Calculated properties

1. Ca2O7Ru2 [Ima2], (010) facet, terminated by a half-occupied layer of O, with a half-occupied layer of Ca2Ru2, a half-occupied layer of O and O beneath: r2SCAN computed surface electronic gap 0.21 eV
2. dithallium triselenide [C2/c], (001) facet, terminated by a half-occupied layer of Se, with Se and Tl beneath: r2SCAN+rVV10 computed surface electronic gap 0.80 eV
3. BiCa2O6V [Cmc21], (110) facet, O-terminated, with CaO beneath: r2SCAN computed surface electronic gap 3.25 eV
4. K2NiF4-type calcium orthosilicate [I4/mmm], (110) facet, terminated by a half-occupied layer of O, with Ca2SiO2 beneath: r2SCAN computed surface electronic gap 4.40 eV
5. Li2O15P2U3 [I41/amd], (001) facet, UO2-terminated, with 2 O beneath: r2SCAN computed surface electronic gap 2.46 eV
6. CuC5N2H5I [P-1], (121) facet, I-terminated, with H and 2 H beneath: r2SCAN+rVV10 computed surface electronic gap 0.63 eV
7. BaGeSe4Zn [Ama2], (010) facet, terminated by a half-occupied layer of Ba, with Se beneath: r2SCAN+rVV10 computed surface electronic gap 1.82 eV
8. barium monouranate [Pbcm], (102) facet, O-terminated, with O and 2 O beneath: r2SCAN computed surface electronic gap 1.89 eV
9. Al4P6S18 [C2], (201) facet, terminated by 2 S (out of 3 S), with P, 3 S, Al, S (out of 3 S) and P beneath: r2SCAN+rVV10 computed surface electronic gap 2.55 eV
10. SnP4O12 [Pbcn], (001) surface, ending in O (out of 3 O) over O, O, half a plane of P, P, O, 2 O (out of 3 O) and Sn: r2SCAN computed surface electronic gap 2.39 eV
11. ordered W0.5Mo0.5F3 [R-3], (0001) facet, terminated by a half-occupied layer of Mo, with 3 F beneath: r2SCAN+U computed surface electronic gap 1.30 eV
12. BaBiO2Cl [Cmcm], (101) surface, ending in O over BaBiCl: r2SCAN computed surface electronic gap 3.18 eV
13. alpha-lanthanum disulphide [P21/c], (10-1) facet, La-terminated, with S beneath: r2SCAN computed surface electronic gap 0.94 eV